[r²SCAN with HSE06 band edges] monoclinic SiO₂ (silica) [Cc, monoclinic], boron on the silicon site, at (0, 0.13, 0), Wyckoff 4a (remark: further charges may be stable): emission bandwidth at 300 K for electron capture by a center of charge 0 = 0.96 eV